First-principles data

We ran DFT (r2SCAN) on LaNi2Zn3 in P6/mmm and found that its shear modulus is 40.6 GPa, its Young's modulus is 108 GPa, its Poisson ratio is 0.33, its density is 7.76 g/cm³, its hydrostatic bulk modulus is 105 GPa and its universal anisotropy index is 0.24.
When hexagonal Ba$_6$Y$_2$Ti$_4$O$_{17}$ in No. 194 is calculated with DFT (r2SCAN), the shear modulus is 56.2 GPa, the Young's modulus is 144 GPa, the Poisson ratio is 0.29, the density is 5.37 g/cm³, the hydrostatic bulk modulus is 111 GPa and the universal anisotropy index is 0.21.
When Y2MnFeCo2Si4 in P-4m2 is calculated with DFT (r2SCAN), the shear modulus is 95 GPa and the Young's modulus is 231 GPa.
We ran r²SCAN+rVV10 on tetragonal Ba$_2$Mn$_2$ZnAs$_2$Te$_2$ in No. 115 and found that its shear modulus is 26 GPa and its Young's modulus is 65 GPa.
When rhombohedral Zr$_2$Cu$_2$Zn$_{15}$ in No. 166 is calculated with DFT (r2SCAN), the shear modulus is 66.8 GPa, the Young's modulus is 168 GPa, the Poisson ratio is 0.26, the density is 7.82 g/cm³, the hydrostatic bulk modulus is 116 GPa and the universal anisotropy index is 0.04.
We ran DFT (r2SCAN) on hexagonal ScMn$_6$P$_4$ in No. 187 and found that its shear modulus is 91.5 GPa, its Young's modulus is 219 GPa, its Poisson ratio is 0.19, its density is 5.79 g/cm³, its hydrostatic bulk modulus is 119 GPa and its universal anisotropy index is 0.07.
We ran DFT (r2SCAN) on hexagonal Mn$_3$Fe$_2$Ge$_3$ in No. 193 and found that its shear modulus is 49 GPa and its Young's modulus is 127 GPa.
When ScPdAg2 in Pmmn is calculated with DFT (r2SCAN), the shear modulus is 41.5 GPa, the Young's modulus is 111 GPa, the Poisson ratio is 0.34, the density is 8.85 g/cm³, the hydrostatic bulk modulus is 116 GPa and the universal anisotropy index is 0.79.